Computed values

[DFT (r2SCAN)] RhAsS (space group #29): Frohlich mass (hole) = 0.52 m_e, Frohlich mass (electron) = 0.56 m_e
[DFT (r2SCAN)] Zn2MgTe3 (space group #9): Frohlich mass (hole) = 0.58 m_e, Frohlich mass (electron) = 0.15 m_e